With r2SCAN+rVV10, we obtain for trigonal Cl<sub>3</sub>I<sub>4</sub>Nb<sub>3</sub>Se in #156 an effective mass of electrons of 2.60 m_0.